formula & space group & theory & result \\
\hline
TaSiC$_{2}$ & P3m1 & AM05 & unit cell volume 144.8 Å³; number of formula units Z 3; volume per atom 12.07 Å³ \\
Bi$_{2}$Sn$_{12}$HgIr$_{11}$Ni$_{2}$ & R$\bar{3}$m & r2SCAN meta-GGA & volume of the conventional unit cell (hexagonal axes, Z = 3) 1688 Å³ \\
GaZnPdRh & F$\bar{4}$3m & DFT (PBEsol) & volume of the unit cell 216.8 Å³; number of formula units Z 4 \\
Sb2S3 & Pnn2 & r2SCAN meta-GGA & cell volume V (Z = 4) 567.0 Å³; volume per atom 28.35 Å³ \\
Rb3KAs2O5 & Cm & r2SCAN meta-GGA & cell volume (22 atoms) 460.9 Å³ \\
Li$_{2}$B$_{2}$STe$_{2}$Se & C2 & PET-MAD-S 1.6 (machine-learned potential) & volume of the unit cell (16 atoms) 310.8 Å³ \\
TaNb4Al & C2/m & r2SCAN meta-GGA & volume of the unit cell (Z = 2) 213.5 Å³; volume per atom 17.79 Å³ \\
Al$_{2}$CaSr$_{2}$Sb$_{4}$ & C2/m & r2SCAN+rVV10 & unit cell volume (18 atoms) 543.1 Å³ \\
SrZnGeSe4 & Ama2 & PET-OMat-S (machine-learned potential) & unit cell volume (Z = 4) 783.3 Å³; volume per atom 27.98 Å³ \\
NiCo$_{3}$Si$_{4}$ & R3 & DFT (PBEsol) & cell volume (hexagonal axes, 24 atoms) 257.9 Å³ \\
TiP$_{2}$O$_{6}$ & R$\bar{3}$ & r2SCAN+rVV10 & unit cell volume (hexagonal axes, 27 atoms) 346.1 Å³ \\
aluminum orthoniobate (AlNbO$_{4}$) & Cmmm & r2SCAN meta-GGA & unit-cell volume (12 atoms) 123.6 Å³ \\